Simulation summary

Within HSE, ordered Mg$_{0.4}$Zn$_{0.6}$S$_{0.4}$Se$_{0.6}$ (Imm2, orthorhombic) (+2% biaxial strain in the (010) plane) is found to have an effective mass of electrons of 0.18 m0. Within r²SCAN, YSc6InN8 (C2/m) is found to have an effective mass of electrons of 0.31 m0.